First-principles data

| Compound | Space group | Theory | Mean net atomic charge of Y from Bader analysis [e] | Mean net atomic charge of Mg from Bader analysis [e] | Mean net atomic charge of B from Bader analysis [e] | Mean net atomic charge of O from Bader analysis [e] |
|---|---|---|---|---|---|---|
| YMgO(BO₃) | Pnma | r2SCAN meta-GGA | 2.22 | 1.78 | 2.40 | -1.60 |